{"formula": "Sn3Ca", "sg": "Pm-3m", "xc": "r2SCAN", "net moment [μB/formula unit]": 0.00}
{"formula": "LaZnSn", "sg": "P63/mmc", "xc": "PBEsol", "net moment [μB/formula unit]": 0.00}